At the PET-OMat-S (machine-learned potential) level, rhombohedral BiTiO3 [R3m] shows a volume of the conventional unit cell (hexagonal axes, 15 atoms) of 194.3 Å³.

According to r2SCAN+rVV10, triclinic PdSeICl [P-1] has a volume of the conventional unit cell (Z = 2) of 213.6 Å³.

According to HISS, monoclinic CrWPt2 [C2/m] (remark: doubtful) has a volume of the conventional unit cell (8 atoms) of 120.2 Å³.

According to PET-MAD-S 1.6 (machine-learned potential), monoclinic PbGe6S2Se5 [C2/m] has a volume of the conventional unit cell of 655.0 Å³ and a number of formula units Z of 2.

At the r2SCAN meta-GGA level, trigonal CsGeBiI6 [P312] shows a volume of the conventional unit cell (Z = 1) of 463.7 Å³.

At the r2SCAN meta-GGA level, hexagonal YbHg2 [P6/mmm] shows a volume of the conventional unit cell of 72.93 Å³ and a number of formula units Z of 1.

According to MS2, CsCl-type cesium auride has a volume of the conventional unit cell of 77.45 Å³ and a number of formula units Z of 1.

According to r2SCAN meta-GGA, Pt4SiP [R-3m] has a volume of the conventional unit cell (hexagonal axes) of 278.8 Å³ and a number of formula units Z of 3.

According to r2SCAN meta-GGA, orthorhombic CuSnZn2O4 [Pmm2] has a volume of the conventional unit cell (Z = 1) of 111.4 Å³ and a volume per atom of 13.93 Å³.

At the DFT (PBE) level, rhombohedral selenium [R-3m] shows a volume of the conventional unit cell (hexagonal axes) of 242.8 Å³, a number of atoms in the cell of 9 and a volume per atom of 26.98 Å³.

At the DFT (PBEsol) level, NbV2 [Fd-3m] shows a volume of the conventional unit cell (Z = 8) of 353.3 Å³.

At the DFT (PBE) level, monoclinic MgCdCu4Si2Se8 [Pm] shows a volume of the conventional unit cell of 375.7 Å³ and a number of atoms in the cell of 16.

According to r2SCAN+D3(BJ), Ag2CaH2Cl2 [P4/mmm] has a volume of the conventional unit cell of 143.9 Å³ and a number of formula units Z of 1.

At the r2SCAN meta-GGA level, monoclinic W3Ru3Cd [Cm] shows a volume of the conventional unit cell (140 atoms) of 2174 Å³.

According to PET-OMAD-S (machine-learned potential), monoclinic MgZnSi2O6 [Cm] has a volume of the conventional unit cell of 204.0 Å³ and a number of formula units Z of 2.

According to r2SCAN meta-GGA, orthorhombic CsScF4 [Ama2] has a volume of the conventional unit cell (Z = 12) of 1379 Å³.